{"compound": "SrNiCuAl5", "space_group": "Imm2, No. 44", "method": "r2SCAN meta-GGA", "interband contribution to ε2 at 0.5 eV": 34, "interband contribution to ε2 at 0.75 eV": 31, "interband contribution to ε2 at 1 eV": 23, "interband contribution to ε2 at 1.25 eV": 21, "interband contribution to ε2 at 1.5 eV": 19, "interband contribution to ε2 at 2 eV": 25}